DFT results

[r2SCAN] kyawthuite (BiSbO4): ε_∞ (r2SCAN) = 5.00